First-principles data

With PET-OMAD-S (machine-learned potential), we obtain for TiSO₅ (Pnma, no. 62) a unit cell volume of 384.5 Å³ and a number of atoms in the cell of 28.
With r²SCAN, we obtain for Ta₃W₁₃ (Pm3̄m, no. 221) a volume of the unit cell (Z = 1) of 259.2 Å³.